Calculated properties

rhombohedral Mg2Zn5STe6 (R3m) | PET-OMat-S (machine-learned potential) | unit cell volume (hexagonal axes): 1239 Å³ | number of atoms in the cell: 42 | volume per atom: 29.51 Å³
tetragonal PbMgS2 (I-42d) | HSE06 | unit cell volume (Z = 4): 454.4 Å³